AgAsS (#62) by DFT (PBEsol) -> formation enthalpy -0.06 eV atom⁻¹
Ta4Nb3Mn (P4/mmm) by r2SCAN meta-GGA -> rigidity modulus 57.7 GPa, elastic modulus 158 GPa, Poisson's ratio 0.37, mass density 12.9 g/cm3, modulus of hydrostatic compression 199 GPa, universal anisotropy index A^U 0.07
BaCuAl2 (R-3m) by r2SCAN meta-GGA -> reflection dip wavelength λ_dip 450 nm, reflectance at the local minimum of the reflection spectrum 39 %
MgRh2Zn (Fm-3m), on the lattice of MgRh2Si by r2SCAN meta-GGA -> electron-phonon coupling strength λ 0.220, 300 K electron mean free path 15.81 nm
IrTaSi (#62), Ag_Ta, 25% Ag doping by DFT-LDA -> D(E) averaged from about 0.4 eV below to about 0.4 eV above EF 0.538 states/eV per atom
PuMnBaSe4 (#11) by r2SCAN+rVV10 -> size of the spin moment per manganese atom with spin-orbit interaction included 3.89 Bohr magnetons, size of the spin moment per plutonium atom with spin-orbit interaction included 4.64 Bohr magnetons
SnGaPt2 (#43) by HSE06 hybrid DFT -> formation enthalpy -0.74 eV atom⁻¹
MgZn3C4O12 (#148) by r2SCAN meta-GGA -> effective mass of conduction electrons within the a–b plane 0.59 m₀, electron effective mass me* along the c direction 3.0 m₀
InMnIBr4 (#12) by r2SCAN+U+rVV10 -> formation enthalpy -0.92 eV atom⁻¹
CsLiFe2Cl6 (P1) by r2SCAN+U+rVV10 -> formation enthalpy -1.55 eV atom⁻¹
C10H14O4Pt (#2) by HSE06+BSE -> first bright exciton energy EX 2.886 eV
CdSbP (#5) by r2SCAN+rVV10 -> C46 2.4 GPa
MgMo2O7 (Pa-3) by HSE06 hybrid DFT -> computed direct band gap 5.13 eV, computed band gap with SOC 5.11 eV
LiSbO2 (#14) by r2SCAN+rVV10 -> mean atoms-in-molecules (AIM) basin volume for Li 3.0 Å^3, mean atoms-in-molecules (AIM) basin volume for Sb 23.7 Å^3, mean atoms-in-molecules (AIM) basin volume for O 16.2 Å^3
AlZn5Ni6 (#10) by r2SCAN meta-GGA -> volume-normalized absorption cross section of a small nanosphere in water (400–700 nm) 26 μm²/μm³, volume-normalized absorption cross section of a small nanosphere in water (700–1350 nm) 5.4 μm²/μm³
Ga3ScN4 (#8) by r2SCAN meta-GGA (remark: signs depend on the cell's orientation) -> piezoelectric charge constant (d31) -2.8 pC/N, piezoelectric charge constant (d32) 1.2 pC/N, piezoelectric charge constant (d33) 1.2 pC/N, piezoelectric charge constant (d35) -1.2 pC/N